First-principles data

Formula	Space group	System	Theory	Result	expt.
dinickel boride (Ni2B)	I4/mcm	(312) surface plane, no spin	r2SCAN	specific surface energy 2.53 J/m2	-
Ag2MnSeO6	R3	-	PBEsol	atomic volume 11.7 Å^3/atom	-
Zn3Se2S	Cc	hydrogen interstitial (H_{i}), in the growth that favours it most	r²SCAN with HSE06 band edges	E_f(q = +1, EF = E_VBM) 0.69 eV; E_f(q = -1, EF = E_VBM) 4.17 eV	-
MnKBr4	P-1	-	r²SCAN+U+rVV10	calculated Eg (direct) 0.64 eV	-
SrP5	Pnma	-	r2SCAN	mean atoms-in-molecules (AIM) charge on Sr 1.50 e; mean atoms-in-molecules (AIM) charge on P -0.30 e	-
CuPd4Te	Cmcm	-	r2SCAN	D(EF) 0.62 per eV per atom	-
C10H10N4	P-1	-	r²SCAN+rVV10	conduction-band density-of-states effective mass 4.7 m0; 300 K effective density of conduction-band states NC 2.6e+20 cm⁻³; energy of the next conduction band above the lowest one 0.26 eV; effective mass of holes 2.2 m0; valence-band density-of-states effective mass 4.2 m0; valence-band effective DOS at 300 K 2.1e+20 cm⁻³	-
C10H12I4N2Pb	P21/c	-	r²SCAN+rVV10	effective hole mass along a direction tilted 3° from the c axis 0.50 m0; b-axis hole effective mass 0.51 m0; hole effective mass at 3 degrees from the direction perpendicular to the bc plane 1.4 m0	-
Sc2CdS4	Fd-3m	-	HSE06	calculated Eg (direct) 1.96 eV; calculated SOC-corrected band gap 1.93 eV	optical gap = 2.3 eV (spinel, optical absorption), band gap = 2.3 eV (spinel)
ordered In0.5Ga1.5O3	Cm	-	r2SCAN	E(VB) − E(VB−1) 0.22 eV	-
Ga12Au7Ba2	P-3	-	r2SCAN	calculated bandgap energy 0.00 eV	-
PdTeBrCl	P-1	-	HSE06	calculated Eg (monolayer) 1.87 eV	-
InPd6Sr2Si	C2/m	-	r2SCAN	wavelength at the reflectance minimum 740 nm; R_min at the reflectivity dip 48 %	-
La2ScRh4P3	P-4m2	-	r2SCAN	density of states within about 0.4 eV of the Fermi energy 0.545 states/eV per atom	-
Ga3AsS3	Cm	-	r2SCAN	conduction-band density-of-states effective mass 0.20 m0; 300 K effective density of conduction-band states NC 2.3e+18 cm⁻³; energy of the next conduction band above the lowest one 0.55 eV; effective mass of holes 0.69 m0; valence-band density-of-states effective mass 1.7 m0; valence-band effective DOS at 300 K 5.5e+19 cm⁻³	-
Ce2VWN6	P21/c	-	r2SCAN	Re(ε) at 633 nm 8.3; Im(ε) at 633 nm 18	-